Simulation summary

Formula & Symmetry & Case & Theory & Remark & Result & experimental value \\
\hline
Ti2MoSi6 & #21 & - & PET-OMAD-S (machine-learned potential) & - & minimum optical phonon frequency ω_min at the Γ point (imaginary modes negative) 133.9 cm^-1; mean linear thermal expansivity at 300 K 9.327 ppm/K; Grüneisen parameter at 300 K 1.641; C_p at 300 K 196.65 J/(mol K); entropy S at T = 298.15 K 190.44 J/(mol K) & - \\
Ga2GeSe & #122 & - & a learned potential, harmonic, on a structure that the potential relaxed and DFT didn't & - & edge ratio ν_high/ν_low of the lowest-lying vibrational band gap predicted by an ML potential (1 for a gapless spectrum) 1.03; zero-point energy from a machine-learned potential 31.0 meV per atom; vibrational entropy at 298 K from a machine-learning potential 138.8 J/(mol K) & - \\
La2ScNi3Ge4 & #115 & - & r2SCAN & - & E_above_hull 87 meV per atom; cohesion energy 4.88 eV per atom; density of states at the Fermi level 0.50 per eV per atom; γ_bare 11.8 mJ/(mol K²); calculated density 7.04 g cm⁻³ & - \\
ordered KTa0.5Nb0.5O3 & #160 & - & r2SCAN & - & minimum optical phonon frequency ω_min at the Γ point (imaginary modes negative) 146.8 cm^-1; mean linear thermal expansivity at 300 K 2.744 ppm/K; Grüneisen parameter at 300 K 0.469; C_p at 300 K 99.90 J/(mol K); entropy S at T = 298.15 K 102.55 J/(mol K) & - \\
FeSi-type MnSi & - & double counting: fixed, bands: pbesol, kelvin: 300 & PBEsol+DMFT at 300 K with a fixed double counting, paramagnetic & - & DMFT-calculated electronic gap of the paramagnet 0.0 eV; DMFT mass enhancement 2.30; DMFT Sommerfeld coefficient per mole of formula units 15.1 mJ/(mol K²); max. long-lived local moment m_z (DMFT, PM phase) 0.60 μB; largest instantaneous local magnetic moment along one axis from DMFT 2.03 μB & band gap = 0 eV (a metal, no gap), Sommerfeld coefficient = 36.8 mJ/(mol K²) (B20, polycrystal, magnetically ordered state, zero field, relaxation calorimetry) \\
Nb2(PO4)3 & #15 & - & r2SCAN & - & constant-volume heat capacity at 50 K 44 J/(mol K); constant-volume heat capacity at 100 K 114 J/(mol K); constant-volume heat capacity at 200 K 214 J/(mol K); constant-volume heat capacity at 298 K 277 J/(mol K); constant-volume heat capacity at 600 K 367 J/(mol K); constant-volume heat capacity at 1000 K 401 J/(mol K) & - \\
MgMo2O4 & #227 & at 9 GPa & PBEsol+DMFT & - & linear specific heat coefficient γ 3.948 mJ/(mol K²) & - \\
TaTiCo6 & #25 & - & PBEsol+DMFT & - & linear specific heat coefficient γ 68.104 mJ/(mol K²) & - \\
CaIrCoSi2 & #22 & F222 order & PBEsol+DMFT & - & linear specific heat coefficient γ 4.680 mJ/(mol K²) & - \\
TaRhGa & #187 & - & r2SCAN & - & E_above_hull 60 meV per atom; cohesion energy 5.95 eV per atom; density of states at the Fermi level 0.39 per eV per atom; γ_bare 2.73 mJ/(mol K²); calculated density 12.9 g cm⁻³; formation energy with SOC -0.539 eV per atom & - \\
Ti5Au7 & #12 & - & PBEsol+DMFT & - & linear specific heat coefficient γ 44.84 mJ/(mol K²) & - \\
La2MgPt6B & #166 & - & r2SCAN & - & E_above_hull 76 meV per atom; cohesion energy 5.93 eV per atom; density of states at the Fermi level 0.29 per eV per atom; γ_bare 6.8 mJ/(mol K²); calculated density 13.04 g cm⁻³; formation energy with SOC -0.911 eV per atom & - \\
Sc2Ni3IrSi4 & P-4m2 & - & r2SCAN & - & E_above_hull 0.0 meV per atom; cohesion energy 5.67 eV per atom; density of states at the Fermi level 0.37 per eV per atom; γ_bare 8.8 mJ/(mol K²); calculated density 6.76 g cm⁻³; formation energy with SOC -0.881 eV per atom & - \\
LaBiIn2Te4 & #10 & - & r2SCAN+rVV10 & - & constant-volume heat capacity at 50 K 137.6 J/(mol K); constant-volume heat capacity at 100 K 179.2 J/(mol K); constant-volume heat capacity at 200 K 194.4 J/(mol K); constant-volume heat capacity at 298 K 196.8 J/(mol K); constant-volume heat capacity at 600 K 199.2 J/(mol K); constant-volume heat capacity at 1000 K 199.2 J/(mol K) & - \\
Co2B & #140 & - & PBEsol+DMFT & - & linear specific heat coefficient γ 32.01 mJ/(mol K²) & Sommerfeld coefficient = 13.401 mJ/(mol K²) \\
GeAsSe glass (atomic ratio Ge:As:Se = 23:9:68) & - & - & r2SCAN+rVV10 & a learned potential made the glass & lattice vibrational entropy at 300 K 4.87 k_B per atom; energy of zero-point motion 28.1 meV per atom & - \\
Ta2GeB & #194 & - & r2SCAN & - & E_above_hull 69 meV per atom; cohesion energy 7.05 eV per atom; density of states at the Fermi level 0.43 per eV per atom; γ_bare 4.00 mJ/(mol K²); calculated density 12.6 g cm⁻³; formation energy with SOC -0.554 eV per atom & - \\
ordered Ta0.5Nb1.5Ga & #65 & - & r2SCAN & - & E_above_hull 95 meV per atom; cohesion energy 5.77 eV per atom; density of states at the Fermi level 0.52 per eV per atom; γ_bare 3.69 mJ/(mol K²); calculated density 9.81 g cm⁻³; formation energy with SOC -0.282 eV per atom & - \\
Y3Pd7Ga4 & #12 & - & r2SCAN & - & E_above_hull 5 meV per atom; cohesion energy 4.63 eV per atom; density of states at the Fermi level 0.41 per eV per atom; γ_bare 13.4 mJ/(mol K²); calculated density 8.64 g cm⁻³ & - \\
Pt9GaSn2 & #123 & - & r2SCAN & - & E_above_hull 0.0 meV per atom; cohesion energy 5.46 eV per atom; density of states at the Fermi level 0.41 per eV per atom; γ_bare 11.5 mJ/(mol K²); calculated density 18.02 g cm⁻³; formation energy with SOC -0.385 eV per atom & - \\
Ca6NiSb2 & P-62m & (10-10) surface, 7.1 Å film & PBEsol+DMFT & - & linear specific heat coefficient γ 5.049 mJ/(mol K²) & - \\
Hf4ZrN6 & #63 & - & r2SCAN & - & E_above_hull 24 meV per atom; cohesion energy 7.33 eV per atom; density of states at the Fermi level 0.23 per eV per atom; γ_bare 5.9 mJ/(mol K²); calculated density 11.26 g cm⁻³; formation energy with SOC -1.881 eV per atom & - \\
GeSbTe glass (atomic ratio Ge:Sb:Te = 14:33:53) & - & - & r2SCAN+rVV10 & a learned potential made the glass & lattice vibrational entropy at 300 K 5.91 k_B per atom; energy of zero-point motion 18.0 meV per atom & - \\
Cu2CoTi3(PO4)6 & #1 & - & r2SCAN+U & - & E_above_hull 45 meV per atom; density of states at the Fermi level 0.21 per eV per atom; γ_bare 18.4 mJ/(mol K²); calculated density 3.44 g cm⁻³ & - \\
B2 FeV & - & -1% biaxial strain in the (001) plane & PBEsol+DMFT & - & linear specific heat coefficient γ 29.60 mJ/(mol K²) & - \\
IrPd5 & #187 & - & r2SCAN & - & E_above_hull 83 meV per atom; cohesion energy 4.52 eV per atom; density of states at the Fermi level 1.26 per eV per atom; γ_bare 17.88 mJ/(mol K²); calculated density 13.48 g cm⁻³; formation energy with SOC 0.075 eV per atom & - \\
SrY4In5 & #123 & - & r2SCAN & - & E_above_hull 22 meV per atom; cohesion energy 3.61 eV per atom; density of states at the Fermi level 0.56 per eV per atom; γ_bare 13.2 mJ/(mol K²); calculated density 6.08 g cm⁻³ & - \\
CsCu2OsCl8 & #12 & - & r2SCAN+rVV10 & - & E_above_hull 104 meV per atom; cohesion energy 3.30 eV per atom; density of states at the Fermi level 0.37 per eV per atom; γ_bare 10.4 mJ/(mol K²); calculated density 3.92 g cm⁻³; formation energy with SOC -0.956 eV per atom & - \\
Na2CrF4 & #14 & - & r2SCAN+U & - & phonon entropy S_ph(50 K) 11.9 J/(mol K); phonon entropy S_ph(100 K) 49.0 J/(mol K); phonon entropy S_ph(200 K) 125.3 J/(mol K); phonon entropy S_ph(298 K) 183.4 J/(mol K); phonon entropy S_ph(600 K) 297.5 J/(mol K); phonon entropy S_ph(1000 K) 384.3 J/(mol K) & - \\
TaPt5Cu2 & I4/mmm & - & r2SCAN & - & E_above_hull 7 meV per atom; cohesion energy 6.00 eV per atom; density of states at the Fermi level 0.35 per eV per atom; γ_bare 6.64 mJ/(mol K²); calculated density 18.33 g cm⁻³; formation energy with SOC -0.466 eV per atom & - \\
huntite-type TbAl3(BO3)4 & - & - & r2SCAN & - & phonon entropy S_ph(50 K) 10 J/(mol K); phonon entropy S_ph(100 K) 42 J/(mol K); phonon entropy S_ph(200 K) 138 J/(mol K); phonon entropy S_ph(298 K) 236 J/(mol K); phonon entropy S_ph(600 K) 486 J/(mol K); phonon entropy S_ph(1000 K) 710 J/(mol K) & - \\
Pt4Al7Sn & P-43m & - & PET-OMAD-S (machine-learned potential) & - & mean linear thermal expansivity at 300 K 11.19 ppm/K; Grüneisen parameter at 300 K 1.941; C_p at 300 K 280.4 J/(mol K); entropy S at T = 298.15 K 369.0 J/(mol K) & - \\